compound	symmetry	theory	cell volume V (10 atoms) [Å³]	volume per atom [Å³]
BaRhGe3	I4mm	r2SCAN meta-GGA	212.3	21.23